First-principles data

Within HSE06 hybrid DFT, KNaAl$_{2}$Te$_{4}$ (#82) is found to have a calculated lowest direct bandgap of 2.86 eV and a ρ of 3.66 g cm⁻³.
AgMgO$_{2}$ (#131) was studied in r2SCAN meta-GGA, where its volume per atom equals 13.3 Å3/atom.
Within r2SCAN+U, LiFeO2 (I-42d) is found to have a ρ of 3.58 g cm⁻³ and an energy relative to competing phases of 23 meV atom⁻¹. In the lab, LiFeO2 (cubic, Fm-3m) shows a density of 4.368 g/cm³ (single crystal).
Within PBEsol0, RbN$_{3}$ (#123) (+3% biaxial strain in the (100) plane) is found to have a calculated E$_{gap}$ of 5.55 eV.
BaGe2S5 (Cm) was studied in HSEsol, where its formation enthalpy equals -0.93 eV atom⁻¹.
Within r2SCAN+U+rVV10, Cs2LiCrCl6 (P-3m1) is found to have a maximum on-site magnetic moment of 2.74 μB, a volume magnetization μ$_{0M}$ of 0.00 T and a lowest energy among non-FM spin configurations, referenced to FM of -1 meV per magnetic atom.
CeRhIn (#189) was studied in isotropic Eliashberg theory in PBEsol, where its superconducting critical temperature T$_{c}$ from the isotropic Eliashberg equations equals 0.0 K.
Within r2SCAN+rVV10, Na$_{3}$SrNbO$_{5}$ (#12) is found to have a calculated E$_{gap}$ of 3.95 eV.